Calculated properties

Q: What does r²SCAN+rVV10 give for InHfSe3 [P-3m1]?
A: The net magnetic moment per formula unit is 0.00 μB.

Q: What does r²SCAN give for LuZrAl2 [R3m]?
A: The net magnetic moment per formula unit is 0.00 μB.

Q: What does r²SCAN give for tetragonal BiPb$_{2}$InAu$_{2}$ [P$\bar{4}$m2, no. 115]?
A: The net magnetic moment per formula unit is 0.00 μB.

Task: estimate the PBEsol+SOC result for tetragonal Sn$_{2}$TiMnGd [I$\bar{4}$m2, no. 119] (remark: not the ground state; doubtful).
Answer: net magnetic moment per formula unit 8.40 μB